Simulation summary

We ran GGA-PBEsol on tantalum incorporated on the magnesium sublattice (Ta_{Mg}) in Cu2MgO3 (No. 59) (1/8 substitution) and found that its density of states within about 0.4 eV of the Fermi level is 0.422 states/eV per atom.
When CrCu2FeO4 (No. 164) is calculated with r²SCAN+U, the mean Bader charge (Cu) is 0.60 e, the mean Bader charge (Fe) is 1.91 e, the mean Bader charge (Cr) is 1.85 e and the mean Bader charge (O) is -1.24 e.